crystal	symmetry	theory	remark	total spin moment [μB per formula unit]
Co5Ag3	Cmmm, #65	vdW-DF-C09	another spin order may be lower	8.31